Calculated properties

Ga$_{5}$Al$_{3}$TeSe$_{7}$ (space group P3m1, #156), -1.5% (0001) biaxial strain by PET-OMat-S+D3(BJ) (machine-learned potential) (remark: without LO-TO splitting) => highest-frequency Γ mode without LO–TO splitting 456 cm-1
MnCoZn4 (space group P4/mmm) by DFT-r2SCAN (remark: doubtful; without LO-TO splitting) => highest-frequency Γ mode without LO–TO splitting 229 cm-1
WC-type NbN (space group P-6m2, #187), +4.5% shear, axes [11-20] and [1-100] by SevenNet-l3i5 (machine-learned potential) (remark: without LO-TO splitting) => highest-frequency Γ mode without LO–TO splitting 542 cm-1
Cu$_{2}$VTeS$_{3}$ (space group Cm, #8) by rVV10 (remark: without LO-TO splitting) => highest-frequency Γ mode without LO–TO splitting 446 cm-1
Sr$_{3}$IrC$_{3}$P$_{2}$N (space group Pm, #6) by SevenNet-l3i5 (machine-learned potential) (remark: without LO-TO splitting) => highest-frequency Γ mode without LO–TO splitting 1665 cm-1
BaVO$_{2}$(AsO$_{4}$) (space group P2$_{1}$/c, #14) by DFT-r2SCAN (remark: without LO-TO splitting) => highest-frequency Γ mode without LO–TO splitting 973 cm-1
CaMg$_{2}$SbAs (space group P3m1, #156) by r2SCAN+rVV10 (remark: without LO-TO splitting) => highest-frequency Γ mode without LO–TO splitting 271 cm-1
Ge$_{2}$As$_{2}$Te$_{5}$ (space group P-3m1, #164), (10-10)-plane biaxial strain: -2.4%, cell clamped out of plane by r2SCAN+rVV10 (remark: without LO-TO splitting) => highest-frequency Γ mode without LO–TO splitting 200 cm-1
Cr2FeGaN (space group P4/mmm) by MACE-MPA-0 (machine-learned potential) (remark: without LO-TO splitting) => highest-frequency Γ mode without LO–TO splitting 447 cm-1
La2Ir4GaSn3 (space group P-4m2) by DFT-PBEsol (remark: without LO-TO splitting) => highest-frequency Γ mode without LO–TO splitting 229 cm-1
HgCdSSe (space group P6$_{3}$mc, #186) by PET-OMat-S (machine-learned potential) (remark: without LO-TO splitting) => highest-frequency Γ mode without LO–TO splitting 261 cm-1
InGa$_{2}$N$_{2}$As (space group Imm2, #44) by DFT-r2SCAN (remark: without LO-TO splitting) => highest-frequency Γ mode without LO–TO splitting 543 cm-1
Ti$_{4}$PdAg$_{3}$ (space group P4/mmm, #123) by DFT-PBEsol (remark: without LO-TO splitting) => highest-frequency Γ mode without LO–TO splitting 239 cm-1
GaAlP2 (space group R3m) by DFT-r2SCAN (remark: without LO-TO splitting) => highest-frequency Γ mode without LO–TO splitting 457 cm-1
CsKGaInCl$_{6}$ (space group R3, #146) by DFT-PBEsol (remark: without LO-TO splitting) => highest-frequency Γ mode without LO–TO splitting 254 cm-1
HfZrTa$_{2}$Si$_{2}$ (space group Fmm2, #42) by PET-MAD-S 1.6 (machine-learned potential) (remark: without LO-TO splitting) => highest-frequency Γ mode without LO–TO splitting 375 cm-1
CaBi$_{2}$O$_{6}$ (space group P-31m, #162), (0001)-plane biaxial strain: +1%, cell clamped out of plane by DFT-r2SCAN (remark: without LO-TO splitting) => highest-frequency Γ mode without LO–TO splitting 567 cm-1
CaPbTe$_{2}$ (space group P4/mmm, #123) by DFT (LDA) (remark: without LO-TO splitting) => highest-frequency Γ mode without LO–TO splitting 166 cm-1
TiCo$_{7}$ (space group P-6m2, #187) by EAM (force field) (remark: without LO-TO splitting) => highest-frequency Γ mode without LO–TO splitting 352 cm-1
TiMn$_{2}$Ga (space group Fm-3m, #225), constrained to the WMn$_{2}$Ga lattice by MACE-MPA-0 (machine-learned potential) (remark: without LO-TO splitting) => highest-frequency Γ mode without LO–TO splitting 258 cm-1
Pd4PtAg4 (space group I4/mmm), +1% uniaxial strain along [001] by DFT-PBEsol (remark: without LO-TO splitting) => highest-frequency Γ mode without LO–TO splitting 186 cm-1
Cd$_{2}$HgSe$_{2}$Te (space group Cm, #8) by Stillinger-Weber (force field) (remark: without LO-TO splitting) => highest-frequency Γ mode without LO–TO splitting 243 cm-1
Cs$_{2}$MnI$_{5}$Br (space group I4mm, #107) by DFT-PBEsol (remark: without LO-TO splitting) => highest-frequency Γ mode without LO–TO splitting 239 cm-1
luzonite Cu$_{3}$AsS$_{4}$, uniaxially strained by +1% along [100] by DFT-PBEsol (remark: without LO-TO splitting) => highest-frequency Γ mode without LO–TO splitting 327 cm-1